Simulation summary

| Crystal | Space group | Case | Functional | Result |
|---|---|---|---|---|
| triclinic KSbSe2 | P-1, no. 2 | - | r2SCAN0 | formation energy -0.84 eV/atom |
| tetradymite-type Sb2Te2Se | - | Se monovacancy | DD-RSH-CAM | transition level above valence band (+2/+1) 0.21 eV; transition level below conduction band (+2/+1) 0.00 eV; transition level above valence band (+1/0) 0.21 eV; transition level below conduction band (+1/0) 0.00 eV |